{"formula": "AlYO3", "sg": "P3m1", "xc": "GGA-PBE", "unit cell volume (5 atoms) [Å³]": 63.27}
{"formula": "BaSrZrSnO6", "sg": "F-43m, cubic", "xc": "PW91", "cell volume V [Å³]": 581.7, "number of formula units Z": 4}
{"formula": "K5CuBi2", "sg": "R-3m, rhombohedral", "xc": "PET-OMat-S (machine-learned potential)", "unit cell volume (hexagonal axes) [Å³]": 935.6, "number of atoms in the cell": 24}
{"formula": "CoAl3", "sg": "R-3m, rhombohedral", "xc": "GGA-PBEsol", "cell volume (hexagonal axes) [Å³]": 167.9, "number of formula units Z": 3, "volume per atom [Å³]": 13.99}
{"formula": "Ba3GeBr2", "sg": "Immm, orthorhombic", "xc": "r2SCAN+rVV10", "unit cell volume [Å³]": 461.5, "number of atoms in the cell": 12}
{"formula": "WSiC2", "sg": "P3m1", "xc": "PET-MAD-S 1.6 (machine-learned potential)", "volume of the conventional unit cell [Å³]": 45.74, "number of atoms in the cell": 4}
{"formula": "AlInN2", "sg": "Pmn21", "xc": "PET-OMAD-S (machine-learned potential)", "cell volume V [Å³]": 102.0, "number of formula units Z": 2}
{"formula": "Mg2RuRhNi4C2", "sg": "I4/mmm, tetragonal", "xc": "PET-OMat-S (machine-learned potential)", "volume of the conventional unit cell (20 atoms) [Å³]": 236.1}
{"formula": "ordered CdSn0.5Ge0.5N2", "sg": "Pmn21, orthorhombic", "xc": "HSE", "cell volume (16 atoms) [Å³]": 227.4}
{"formula": "Mo5W4Al", "sg": "P4/mmm, tetragonal", "xc": "r2SCAN+D3(BJ)-ATM", "unit cell volume (10 atoms) [Å³]": 155.5}
{"formula": "mercury telluride", "sg": "P42/mnm, tetragonal", "xc": "HSE", "volume of the conventional unit cell [Å³]": 299.7, "number of formula units Z": 4}
{"formula": "chlorine", "sg": "Pbca, orthorhombic", "xc": "PET-MAD-S 1.6+D3(BJ) (machine-learned potential)", "volume of the conventional unit cell (16 atoms) [Å³]": 438.0}
{"formula": "Ag2ZrCl6", "sg": "R-3, rhombohedral", "xc": "r2SCAN+rVV10", "cell volume (hexagonal axes) [Å³]": 651.9, "number of formula units Z": 3}
{"formula": "Mg2PdIn", "sg": "P4/mmm, tetragonal", "xc": "GGA-PBEsol", "conventional cell volume [Å³]": 73.04, "number of atoms in the cell": 4}
{"formula": "CoPtP", "sg": "P4/nmm, tetragonal", "xc": "r²SCAN", "conventional cell volume [Å³]": 75.24, "number of formula units Z": 2, "volume per atom [Å³]": 12.54}
{"formula": "CsKVF2Br4", "sg": "I-4m2", "xc": "SevenNet-0 (machine-learned potential)", "unit cell volume [Å³]": 575.9, "number of atoms in the cell": 18}
{"formula": "zinc hydroxyfluoride", "sg": "Pnma, orthorhombic", "xc": "r2SCAN+rVV10", "unit cell volume (Z = 4) [Å³]": 146.4, "volume per atom [Å³]": 9.150}
{"formula": "stannite BeCu2SnSe4", "sg": "I-42m", "xc": "PET-OMat-S (machine-learned potential)", "cell volume [Å³]": 352.8, "number of atoms in the cell": 16}
{"formula": "BaRuB", "sg": "P4/nmm, tetragonal", "xc": "DFT-LDA", "cell volume V (Z = 2) [Å³]": 147.7}
{"formula": "Ta2AlC MAX phase", "sg": "P63/mmc, hexagonal", "xc": "PET-MAD-S 1.6 (machine-learned potential)", "conventional cell volume [Å³]": 114.3, "number of atoms in the cell": 8, "volume per atom [Å³]": 14.28}
{"formula": "NbWS4", "sg": "Cm, monoclinic", "xc": "rev-vdW-DF2", "unit cell volume (12 atoms) [Å³]": 220.7}
{"formula": "ScZr3N", "sg": "Pm-3m, cubic", "xc": "PET-OMAD-S (machine-learned potential)", "cell volume V (Z = 1) [Å³]": 91.70}
{"formula": "MoW3Rh8", "sg": "P-1, triclinic", "xc": "r²SCAN", "cell volume [Å³]": 341.8, "number of formula units Z": 2, "volume per atom [Å³]": 14.24}
{"formula": "lithium tetrafluoroaurate", "sg": "I4/mcm, tetragonal", "xc": "r2SCAN+rVV10", "unit cell volume [Å³]": 286.8, "number of atoms in the cell": 24}